Calculations on Pd12SiBi3 (space group P4/mmm, #123) with DFT-r2SCAN yield an energy above the convex hull of 83 meV atom⁻¹, a cohesive energy Ec of 4.04 eV/atom, a DOS at EF of 0.69 per eV per atom, a γ_bare of 26.1 mJ/(mol K²), a mass per unit volume of 12.14 g cm⁻³ and a formation enthalpy with spin-orbit coupling of -0.210 eV/atom. Calculations on NiAsP (space group Pmn21, #31) with DFT-r2SCAN yield an energy above the convex hull of 21 meV atom⁻¹, a cohesive energy Ec of 3.97 eV/atom, a DOS at EF of 0.31 per eV per atom, a γ_bare of 2.22 mJ/(mol K²) and a mass per unit volume of 6.09 g cm⁻³. Calculations on In5Te6 (space group C2/m, #12) with a learned potential, harmonic, on a structure that the potential relaxed and DFT didn't yield a MLIP ratio of the top to the bottom of the first phonon gap (1 if gapless) of 1, a zero-point vibrational energy (ZPVE) from a machine-learning interatomic potential of 16.5 meV atom⁻¹ and a S_vib (298 K, MLIP) of 530 J/(mol K). Calculations on CaCN2 (space group R-3m, #166) with r2SCAN, harmonic, at constant volume yield a harmonic vibrational heat capacity at 298 K calculated with r2SCAN of 67.6 J/(mol K). When it is measured, the heat capacity is 83.24 J/(mol K) (298.15 K). Calculations on Ni8In2Bi (space group P4/mmm) with DFT-r2SCAN yield an energy above the convex hull of 123 meV atom⁻¹, a cohesive energy Ec of 3.99 eV/atom, a DOS at EF of 0.63 per eV per atom, a γ_bare of 16.4 mJ/(mol K²), a mass per unit volume of 9.95 g cm⁻³ and a formation enthalpy with spin-orbit coupling of 0.052 eV/atom. With DFT-r2SCAN, we obtain for MnV6Si (space group Pm-3, #200) an energy above the convex hull of 30 meV atom⁻¹, a cohesive energy Ec of 4.78 eV/atom, a DOS at EF of 0.68 per eV per atom, a γ_bare of 12.88 mJ/(mol K²) and a mass per unit volume of 6.29 g cm⁻³. Calculations on doubly substituted NiIn (Ni → Zn at 6 of 12 Ni sites, In → Sb at 1 of 12 In sites) with DFT-r2SCAN (remark: it fails the test of stability) yield a volume change on formation from the elements of -3.81 %, an energy of formation ΔEf of -0.115 eV/atom and a decomposition energy (compound minus competing phases) of 0.077 eV/atom. With r2SCAN+rVV10, we obtain for Ba2SiSe4 (space group P21/m) an isochoric heat capacity CV at T = 50 K of 79.8 J/(mol K), an isochoric heat capacity CV at T = 100 K of 124.6 J/(mol K), an isochoric heat capacity CV at T = 200 K of 154.0 J/(mol K), an isochoric heat capacity CV at T = 298 K of 163.8 J/(mol K), an isochoric heat capacity CV at T = 600 K of 171.5 J/(mol K) and an isochoric heat capacity CV at T = 1000 K of 173.6 J/(mol K). With DFT-r2SCAN, we obtain for Cu3MgLa2 (space group P-3m1, #164) an energy above the convex hull of 83 meV atom⁻¹, a cohesive energy Ec of 3.64 eV/atom, a DOS at EF of 0.68 per eV per atom, a γ_bare of 9.66 mJ/(mol K²) and a mass per unit volume of 6.29 g cm⁻³. With DFT-r2SCAN, we obtain for Sn6Ag3Sr2 (space group P-62m, #189) an energy above the convex hull of 100 meV atom⁻¹, a cohesive energy Ec of 3.13 eV/atom, a DOS at EF of 0.36 per eV per atom, a γ_bare of 9.3 mJ/(mol K²), a mass per unit volume of 6.69 g cm⁻³ and a formation enthalpy with spin-orbit coupling of -0.241 eV/atom. Calculations on Si–Ca–O–N glass (29.3 at.% Si, 13.8 at.% Ca, 26.2 at.% O and 30.8 at.% N) with r2SCAN+rVV10 (remark: a learned potential made the glass) yield a vibrational entropy S_vib at 300 K of 1.72 k_B per atom and a zero-point energy per atom of 95.1 meV atom⁻¹. Calculations on BiInS2 (space group R-3m) with r2SCAN+rVV10 yield an isochoric heat capacity CV at T = 50 K of 48.8 J/(mol K), an isochoric heat capacity CV at T = 100 K of 78.0 J/(mol K), an isochoric heat capacity CV at T = 200 K of 93.2 J/(mol K), an isochoric heat capacity CV at T = 298 K of 96.8 J/(mol K), an isochoric heat capacity CV at T = 600 K of 98.8 J/(mol K) and an isochoric heat capacity CV at T = 1000 K of 99.6 J/(mol K). Calculations on CoP (space group Pnma, #62) with PBEsol+DMFT yield a Sommerfeld coefficient γ of 2.954 mJ/(mol K²). Calculations on Cu2Si (space group C2/c, #15) with DFT-r2SCAN yield an energy above the convex hull of 109 meV atom⁻¹, a cohesive energy Ec of 4.11 eV/atom, a DOS at EF of 0.23 per eV per atom, a γ_bare of 1.62 mJ/(mol K²) and a mass per unit volume of 7.16 g cm⁻³. Calculations on Ga7Pd12Y2 (space group P-3, #147) with DFT-r2SCAN yield an energy above the convex hull of 38 meV atom⁻¹, a cohesive energy Ec of 4.43 eV/atom, a DOS at EF of 0.44 per eV per atom, a γ_bare of 21.8 mJ/(mol K²) and a mass per unit volume of 9.29 g cm⁻³. With DFT-r2SCAN, we obtain for CuSr2Ge (space group P21/m, #11) an energy above the convex hull of 95 meV atom⁻¹, a cohesive energy Ec of 3.23 eV/atom, a DOS at EF of 0.42 per eV per atom, a γ_bare of 3.96 mJ/(mol K²) and a mass per unit volume of 4.43 g cm⁻³. With PBEsol+DMFT, we obtain for Ni3MnTe2Se2 (space group Cmm2, #35) a Sommerfeld coefficient γ of 12.208 mJ/(mol K²). With DFT-r2SCAN, we obtain for Ti5FeZn4 (space group P4/mmm) an energy above the convex hull of 21 meV atom⁻¹, a cohesive energy Ec of 3.63 eV/atom, a DOS at EF of 0.38 per eV per atom, a γ_bare of 9.0 mJ/(mol K²) and a mass per unit volume of 6.15 g cm⁻³. With DFT-r2SCAN, we obtain for SnHfBa2O6 (space group Fm-3m, #225) an isochoric heat capacity CV at T = 50 K of 44 J/(mol K), an isochoric heat capacity CV at T = 100 K of 106 J/(mol K), an isochoric heat capacity CV at T = 200 K of 174 J/(mol K), an isochoric heat capacity CV at T = 298 K of 205 J/(mol K), an isochoric heat capacity CV at T = 600 K of 236 J/(mol K) and an isochoric heat capacity CV at T = 1000 K of 244 J/(mol K). Calculations on RhLaTe (space group F-43m, #216) with DFT-r2SCAN yield a lowest ω_opt(Γ) (< 0 if imaginary) of 82.49 cm-1, a mean coefficient of linear thermal expansion at T = 300 K of 16.63 ppm/°C, an overall Grueneisen parameter (T = 300 K) of 2.914, a CP(T = 300 K) of 76.35 J/(mol K) and a standard entropy at 298.15 K of 133.65 J/(mol K). With DFT-r2SCAN, we obtain for NbLuO4 (space group C2/m, #12) a vibrational entropy S_vib at T = 50 K of 9.6 J/(mol K), a vibrational entropy S_vib at T = 100 K of 33.6 J/(mol K), a vibrational entropy S_vib at T = 200 K of 84.0 J/(mol K), a vibrational entropy S_vib at T = 298 K of 126.0 J/(mol K), a vibrational entropy S_vib at T = 600 K of 216.0 J/(mol K) and a vibrational entropy S_vib at T = 1000 K of 288.6 J/(mol K). With r2SCAN+rVV10, we obtain for La2Sb5 (space group P21/m) an energy above the convex hull of 0.0 meV atom⁻¹, a cohesive energy Ec of 4.10 eV/atom, a DOS at EF of 0.03 per eV per atom, a γ_bare of 0.49 mJ/(mol K²), a mass per unit volume of 6.56 g cm⁻³ and a formation enthalpy with spin-orbit coupling of -0.898 eV/atom. Calculations on Y2ScRuGa3Ge2 (space group Amm2) with DFT-r2SCAN yield an energy above the convex hull of 2 meV atom⁻¹, a cohesive energy Ec of 4.67 eV/atom, a DOS at EF of 0.26 per eV per atom, a γ_bare of 5.49 mJ/(mol K²) and a mass per unit volume of 6.61 g cm⁻³. With r2SCAN+U, we obtain for IrNi2CuO6 (space group R3, #146) a vibrational entropy S_vib at T = 50 K of 8 J/(mol K), a vibrational entropy S_vib at T = 100 K of 37 J/(mol K), a vibrational entropy S_vib at T = 200 K of 112 J/(mol K), a vibrational entropy S_vib at T = 298 K of 181 J/(mol K), a vibrational entropy S_vib at T = 600 K of 332 J/(mol K) and a vibrational entropy S_vib at T = 1000 K of 454 J/(mol K).